| compound | symmetry | functional | remark | result |
|---|---|---|---|---|
| Sr$_{2}$ZrSnO$_{6}$ | P4/mcc | PBE | - | volume of the unit cell 279.7 Å³; number of atoms in the cell 20 |
| CsHgSiTe$_{3}$ | C2/m | r²SCAN+rVV10 | - | volume of the unit cell 888.5 Å³; number of formula units Z 4; volume per atom 37.02 Å³ |
| C14 HfMn2 | P63/mmc | SCAN | - | volume of the unit cell 182.6 Å³; number of atoms in the cell 12; volume per atom 15.22 Å³ |
| HfFeZn$_{2}$ | Pnma | r²SCAN | - | volume of the unit cell 722.4 Å³; number of formula units Z 12; volume per atom 15.05 Å³ |
| α-ruthenium tetraphosphide | P2$_{1}$/c | r²SCAN | - | volume of the unit cell (10 atoms) 155.0 Å³ |
| L12 Fe$_{3}$Ge | - | PBEsol | - | volume of the unit cell 46.05 Å³; number of atoms in the cell 4 |
| Ba$_{2}$Pd$_{6}$SiAs | R-3m | r²SCAN | - | volume of the unit cell (hexagonal axes) 640.4 Å³; number of formula units Z 3 |
| MgAg2SiTe4 | I-42m, No. 121 | r²SCAN | - | volume of the unit cell (Z = 2) 501.0 Å³ |
| Pd4Se4Te3S | P1 | PBE | - | volume of the unit cell 269.7 Å³; number of formula units Z 1 |
| RbNa$_{2}$In$_{3}$I$_{6}$ | C2/m | r²SCAN+rVV10 | - | volume of the unit cell 955.2 Å³; number of formula units Z 2; volume per atom 39.80 Å³ |
| FeN$_{4}$ (iron tetranitride) | C2/m | r²SCAN | - | volume of the unit cell 187.8 Å³; number of formula units Z 4 |
| HfCl$_{4}$ (hafnium tetrachloride) | P2/c | PET-OMat-S+D3(BJ) (machine-learned potential) | - | volume of the unit cell 274.1 Å³; number of formula units Z 2 |
| TiTaCN | R3m | PET-MAD-S 1.6 (machine-learned potential) | - | volume of the unit cell (hexagonal axes) 125.5 Å³; number of formula units Z 3 |
| Ta$_{2}$Co$_{2}$Al | P4/mbm | SevenNet-0 (machine-learned potential) | - | volume of the unit cell 145.5 Å³; number of atoms in the cell 10 |
| CsOsNbO$_{6}$ | Imma | r²SCAN | - | volume of the unit cell (Z = 4) 553.7 Å³ |
| Cd$_{3}$ZnS$_{4}$ | Cm | PET-MAD-S 1.6 (machine-learned potential) | - | volume of the unit cell 761.6 Å³; number of atoms in the cell 32; volume per atom 23.80 Å³ |
| Hf4ZrS6Se4 | P3m1 | BEEF-vdW | - | volume of the unit cell 383.9 Å³; number of atoms in the cell 15 |
| PdAu$_{6}$ | P4/mmm | SevenNet-l3i5 (machine-learned potential) | - | volume of the unit cell 134.4 Å³; number of formula units Z 1 |
| Pb$_{3}$Sn$_{3}$SeTe$_{5}$ | P2/m | MACE-MPA-0 (machine-learned potential) | - | volume of the unit cell (12 atoms) 399.1 Å³; volume per atom 33.26 Å³ |
| Ca$_{2}$Pm$_{3}$S$_{4}$ | P-3m1 | r²SCAN+rVV10 | - | volume of the unit cell 227.0 Å³; number of atoms in the cell 9; volume per atom 25.22 Å³ |
| CuFeF$_{5}$ | P2/m | PBE | - | volume of the unit cell 214.9 Å³; number of formula units Z 2 |
| SrN$_{3}$Br | P2$_{1}$/m | r²SCAN | - | volume of the unit cell 182.7 Å³; number of formula units Z 2 |
| MnRhPd$_{6}$ | P4/mmm | PBEsol | doubtful | volume of the unit cell 115.0 Å³; number of formula units Z 1; volume per atom 14.38 Å³ |
| LiAlTe2O8 | C2/m | PBEsol | - | volume of the unit cell 302.3 Å³; number of formula units Z 2 |